First-principles data

Tl2Pa3Se8 in C2/m | r2SCAN+rVV10 | unit cell volume: 874.6 Å³ | number of formula units Z: 2 | volume per atom: 33.64 Å³
LaCI in C2/m | r2SCAN+rVV10 | cell volume V: 340.6 Å³ | number of atoms in the cell: 12
BaCuFeF<sub>6</sub> in Pnma | r2SCAN+U | volume of the conventional unit cell (36 atoms): 498.2 Å³
hexagonal perovskite BaVS<sub>3</sub> | PET-OMat-S (machine-learned potential) | unit cell volume: 224.4 Å³ | number of atoms in the cell: 10
Au<sub>3</sub>Pd<sub>2</sub>In in P-6m2 | PET-OMat-S (machine-learned potential) | unit-cell volume: 106.8 Å³ | number of atoms in the cell: 6 | volume per atom: 17.80 Å³
rock-salt SnSe in Fm-3m | MACE-MPA-0 (machine-learned potential) | unit cell volume: 221.0 Å³ | number of atoms in the cell: 8
AlB<sub>7</sub>P<sub>8</sub> in Pmm2 | GFN1-xTB (tight binding) | volume of the unit cell (16 atoms): 273.3 Å³ | volume per atom: 17.08 Å³
AlB2-type HfB<sub>2</sub> in P6/mmm | GGA-PBE | cell volume V (3 atoms): 29.97 Å³ | volume per atom: 9.989 Å³
V6InSb in Pm-3 | GGA-PBEsol | cell volume: 117.0 Å³ | number of atoms in the cell: 8 | volume per atom: 14.63 Å³
LaSc<sub>3</sub>InN<sub>5</sub> in P-3 | r2SCAN meta-GGA | unit-cell volume: 1094 Å³ | number of atoms in the cell: 80
In<sub>2</sub>SeBr<sub>6</sub> in I4/m | DFT-LDA | unit-cell volume: 497.6 Å³ | number of formula units Z: 2
RbAgSe in P63/mmc | PET-OMat-S+D3(BJ) (machine-learned potential) | cell volume (6 atoms): 174.5 Å³ | volume per atom: 29.08 Å³
naquite (FeSi) | GGA-PBEsol | unit cell volume: 85.39 Å³ | number of formula units Z: 4
CuPt-ordered GaAlAs<sub>2</sub> | r2SCAN+D4 | volume of the unit cell (hexagonal axes): 270.9 Å³ | number of formula units Z: 3 | volume per atom: 22.57 Å³
MgCd<sub>5</sub>ZnTe<sub>7</sub> in R3m | PET-OMAD-S (machine-learned potential) | conventional cell volume (hexagonal axes, 42 atoms): 1395 Å³
YSbO<sub>3</sub> in R3m | GGA-PBEsol | conventional cell volume (hexagonal axes): 261.8 Å³ | number of atoms in the cell: 15